First-principles data

When BiCuNi2O6 (Pc) is calculated with r²SCAN+U+rVV10, the energy of formation is -1.00 eV/atom.